DFT results

Q: What does DFT-PBEsol give for Co2MoTa3 [Fmm2]?
A: The unit cell volume (Z = 4) is 353.8 Å³ and the volume per atom is 14.74 Å³.

Task: estimate the DFT-r2SCAN result for Co3ScB2 [P6/mmm].
Answer: volume of the unit cell 60.54 Å³ and number of atoms in the cell 6